- orthorhombic Ag9Ni4La11 [Cmmm]: DFT (r2SCAN) free-carrier plasma frequency 2.51 eV, Fermi-surface rms average of v_F 2.69 ×10⁵ m/s, ρλ 22.8 ×10⁻¹⁶ Ω m², lowest free-carrier plasma energy 1.99 eV, highest plasma frequency ω_p in any direction 3.21 eV, figure of merit ρλ along the optimal transport axis 15.5 ×10⁻¹⁶ Ω m²
- rhombohedral Rh12CaB6 [R-3m]: DFT (r2SCAN) free-carrier plasma frequency 3.10 eV, Fermi-surface rms average of v_F 2.43 ×10⁵ m/s, ρλ 14.0 ×10⁻¹⁶ Ω m², lowest free-carrier plasma energy 2.95 eV, highest plasma frequency ω_p in any direction 3.36 eV, figure of merit ρλ along the optimal transport axis 13.0 ×10⁻¹⁶ Ω m²
- La2Pd9Ag [P4/mmm]: DFT (r2SCAN) free-carrier plasma frequency 3.42 eV, Fermi-surface rms average of v_F 3.37 ×10⁵ m/s, ρλ 18.8 ×10⁻¹⁶ Ω m², lowest free-carrier plasma energy 2.94 eV, highest plasma frequency ω_p in any direction 3.64 eV, figure of merit ρλ along the optimal transport axis 17.3 ×10⁻¹⁶ Ω m²
- rhombohedral Pt6RhBa3B2 [R-3m]: DFT (r2SCAN) free-carrier plasma frequency 2.89 eV, Fermi-surface rms average of v_F 3.77 ×10⁵ m/s, ρλ 25.6 ×10⁻¹⁶ Ω m², lowest free-carrier plasma energy 2.54 eV, highest plasma frequency ω_p in any direction 3.50 eV, figure of merit ρλ along the optimal transport axis 17.5 ×10⁻¹⁶ Ω m²
- NiIrSn2 [Pmma]: DFT (r2SCAN) free-carrier plasma frequency 5.53 eV, Fermi-surface rms average of v_F 6.72 ×10⁵ m/s, ρλ 11.5 ×10⁻¹⁶ Ω m², lowest free-carrier plasma energy 4.82 eV, highest plasma frequency ω_p in any direction 6.21 eV, figure of merit ρλ along the optimal transport axis 9.59 ×10⁻¹⁶ Ω m²
- tetragonal TiGeAs [P4/nmm]: DFT (r2SCAN) free-carrier plasma frequency 4.77 eV, Fermi-surface rms average of v_F 6.46 ×10⁵ m/s, ρλ 14.8 ×10⁻¹⁶ Ω m², lowest free-carrier plasma energy 2.25 eV, highest plasma frequency ω_p in any direction 5.62 eV, figure of merit ρλ along the optimal transport axis 10.9 ×10⁻¹⁶ Ω m²
- monoclinic Zn9Cu3Zr [C2/m]: DFT (r2SCAN) free-carrier plasma frequency 4.98 eV, Fermi-surface rms average of v_F 6.69 ×10⁵ m/s, ρλ 14.1 ×10⁻¹⁶ Ω m², lowest free-carrier plasma energy 4.52 eV, highest plasma frequency ω_p in any direction 5.67 eV, figure of merit ρλ along the optimal transport axis 11.8 ×10⁻¹⁶ Ω m²
- monoclinic BiPd2BaAs [P2_1/m]: DFT (r2SCAN) free-carrier plasma frequency 4.03 eV, Fermi-surface rms average of v_F 5.57 ×10⁵ m/s, ρλ 18.3 ×10⁻¹⁶ Ω m², lowest free-carrier plasma energy 1.54 eV, highest plasma frequency ω_p in any direction 4.86 eV, figure of merit ρλ along the optimal transport axis 12.8 ×10⁻¹⁶ Ω m²
- tetragonal ZrP2 [I4/mcm]: DFT (r2SCAN) free-carrier plasma frequency 3.22 eV, Fermi-surface rms average of v_F 6.98 ×10⁵ m/s, ρλ 33.6 ×10⁻¹⁶ Ω m², lowest free-carrier plasma energy 2.95 eV, highest plasma frequency ω_p in any direction 3.69 eV, figure of merit ρλ along the optimal transport axis 26.2 ×10⁻¹⁶ Ω m²
- orthorhombic RhVNb [Imma]: DFT (r2SCAN) free-carrier plasma frequency 3.15 eV, Fermi-surface rms average of v_F 2.50 ×10⁵ m/s, ρλ 13.5 ×10⁻¹⁶ Ω m², lowest free-carrier plasma energy 2.56 eV, highest plasma frequency ω_p in any direction 3.42 eV, figure of merit ρλ along the optimal transport axis 11.2 ×10⁻¹⁶ Ω m²
- monoclinic Ag3S2Br2 [C2/m]: DFT (r2SCAN) free-carrier plasma frequency 2.12 eV, Fermi-surface rms average of v_F 3.53 ×10⁵ m/s, ρλ 41.1 ×10⁻¹⁶ Ω m², lowest free-carrier plasma energy 1.40 eV, highest plasma frequency ω_p in any direction 2.76 eV, figure of merit ρλ along the optimal transport axis 26.1 ×10⁻¹⁶ Ω m²
- hexagonal In2Ti6Si [P-62m]: DFT (r2SCAN) free-carrier plasma frequency 1.69 eV, Fermi-surface rms average of v_F 1.70 ×10⁵ m/s, ρλ 31.9 ×10⁻¹⁶ Ω m², lowest free-carrier plasma energy 1.28 eV, highest plasma frequency ω_p in any direction 2.29 eV, figure of merit ρλ along the optimal transport axis 18.4 ×10⁻¹⁶ Ω m²